DFT results

1. AlSiCN [P3m1]: hybrid DFT (HSE06) calculated least direct gap 5.28 eV
2. ScRh2Sb [P4/mmm]: DFT (r2SCAN) unscreened plasma energy of free electrons 5.34 eV, least unscreened plasma energy over polarisations 3.87 eV, lowest plasmon 17.73 eV, sunlight absorbed by an opaque piece 44 %, daylight through a 10 nm film 24 %, width of hyperbolic range 0.00 eV
3. yttrium oxybromide/Mo0.25W0.75Se2 vdW heterojunction: HSE06 with r2SCAN's spin-orbit shift calculated lower sheet's gap 1.74 eV, calculated upper sheet's gap 5.89 eV
4. Co3 Ga4 Pt1 [#123]: Meep, on r2SCAN contrast of the mask's dense lines 95.5 %, mask's difference in best focus between two pitches 5.3 nm
5. F4 Fe3 O2 [#65]: r2SCAN+U calculated band gap 0.90 eV
6. Au1 Fe4 Hf5 [#123]: DFT-PBEsol density of states within about 0.2 eV of the Fermi level 0.550 states/eV per atom
7. 6H-Ba3SrTa2O9: DFT (r2SCAN) mean on site force constant (Ba) 88 N/m, mean on site force constant (Sr) 157 N/m, mean on site force constant (Ta) 573 N/m, mean on site force constant (O) 184 N/m
8. Ca2 Ge1 Rh1 Sn1 [#12]: DFT (r2SCAN) interband ε2 (3 eV) 9.9, interband ε2 (5 eV) 6.5
9. amorphous SiC0.695 (density 2.500 g/cm³): r2SCAN+rVV10 (remark: a learned potential made the glass) harmonic heat capacity (100 K) 0.202 J/(g K), harmonic heat capacity (150 K) 0.380 J/(g K), harmonic heat capacity (200 K) 0.536 J/(g K), harmonic heat capacity (250 K) 0.662 J/(g K), harmonic heat capacity (300 K) 0.760 J/(g K), harmonic heat capacity (400 K) 0.894 J/(g K)
10. Au2 Ba1 S4 Si1 [#23]: r2SCAN+rVV10 and r2SCAN elastic constant (C11) 95.6 GPa, elastic constant (C12) 37.2 GPa, elastic constant (C13) 23.9 GPa, elastic constant (C22) 41.0 GPa, elastic constant (C23) 28.0 GPa, elastic constant (C33) 57.0 GPa
11. zircon-type CaCrO4, Cr-site As, at the defect's most favorable μ limit: r2SCAN with HSE06 band edges (remark: further charges may be stable) formation energy with Fermi level at valence band top (charge 0) 1.50 eV, formation energy with Fermi level at valence band top (charge -1) 3.39 eV
12. Sr3CuIrO6 [C2/c]: r2SCAN and HSE06 electronic permittivity 4.35, ionic permittivity 7.65, refractive index 2.09, birefringence 0.230, reflectance below the gap 0.124, electronic polarisability 19.1 Å³ per formula unit
13. Sr3Au5 [Cmcm]: DFT (r2SCAN) reflectance (450 nm) 44 %, reflectance (550 nm) 49 %, reflectance (633 nm) 44 %, reflectance (650 nm) 45 %
14. SrCuF4 [I4/mcm]: DFT (r2SCAN) bulk over shear modulus 2.67, longitudinal sound speed 5.01 km/s, transverse sound speed 2.51 km/s, mean sound speed 2.81 km/s, Debye temperature 346 K, minimum lattice thermal conductivity 0.95 W/(m K)
15. amorphous Si35Mg34Al25Ti6 oxynitride with 28% N: DFT (r2SCAN) (remark: a learned potential made the glass) formation energy -2.431 eV/atom
16. Ag8 Al1 Sn2 [#2]: DFT (r2SCAN) nearest neighbours (Ag–Al) 2.82 Å, nearest neighbours (Ag–Ag) 2.83 Å, nearest neighbours (Ag–Sn) 2.91 Å
17. Ba1 Fe1 N3 [#63]: DFT (r2SCAN) gap slope with pressure -20.5 meV/GPa, calculated gap slope with log volume 1.61 eV, calculated least direct gap slope with log volume 0.37 eV, log moment slope with log volume 1.06, hydrostatic bulk modulus 78.5 GPa
18. antiferroelectric NaCN [Pmmn]: DFT (r2SCAN) shear modulus 13.1 GPa, Young's modulus 33.5 GPa, Poisson ratio 0.28, density 1.73 g/cm³, hydrostatic bulk modulus 24.5 GPa, universal anisotropy index 1.5; vs experiment: NaCN (cubic, Fm-3m): density = 1.6 g/cm³
19. amorphous As47Ge22Se31: r2SCAN+rVV10 (remark: a learned potential made the glass; this method failed its lab check; its conductivities tend to be low) Allen-Feldman thermal conductivity at 300 K 0.169 W/(m K), thermal diffusivity at 300 K 0.116 mm²/s
20. Co2 F1 O3 [#64]: r2SCAN+U elastic constant (C44) 51.1 GPa, elastic constant (C55) 92.1 GPa, elastic constant (C66) 108 GPa
21. Ce3 Hf1 K4 Se8 [#166]: r2SCAN+rVV10 formation energy -1.86 eV/atom
22. Sc3Ni6Ge2 [Im-3m]: DFT (r2SCAN) permittivity at 633 nm (ε1) -14, permittivity at 633 nm (ε2) 30
23. AlB2-type YSi2(0001), 2 Si termination above Y: DFT (r2SCAN) work function 4.43 eV; vs experiment: YSi2 (phase not stated): work function = 3.48 eV (thermionic emission)
24. Na1 Nb2 O4 [#57]: r2SCAN, from the Fermi surface mean plasma frequency 1.08 eV
25. N8 Ti7 Zr1 [#225], single silicon impurity atom: DFT (r2SCAN) (remark: it replaces Zr; with a chemical potential of -2.88 eV for the replaced atom) heat of solution from its element 0.57 eV
26. Ca1 Cs2 F4 [#139]: DFT (r2SCAN) static dielectric constant 8.3
27. GaSiTe3 [P-31m]: r2SCAN+rVV10 shear modulus 16.4 GPa, Young's modulus 41.5 GPa, Poisson ratio 0.27, density 5.47 g/cm³, hydrostatic bulk modulus 24.2 GPa, universal anisotropy index 3.2
28. C7H5Br2NO [P212121]: r2SCAN+rVV10 electron mass (along a) 2.7 m_e, electron mass (along b) 15 m_e, electron mass (along c) 16 m_e
29. Ac1 Ge1 Mo1 O6 [#149]: r2SCAN+U shifted to the HSE06 gap refractive index at 589 nm (across c) 2.25, refractive index at 589 nm (along c) 2.15
30. Cs2Rb3KTa2O8 [R3]: PBE0 volume 24.4 Å³/atom
31. Hg4 K1 Na2 [#139]: DFT (r2SCAN) absorption of a small sphere in water (400 to 700 nm) 24 μm²/μm³, absorption of a small sphere in water (700 to 1350 nm) 11 μm²/μm³
32. Sn2TaNbSe4 [P-6m2]: DFT (r2SCAN) reflectance (450 nm) 37 %, reflectance (550 nm) 39 %, reflectance (633 nm) 45 %, reflectance (650 nm) 47 %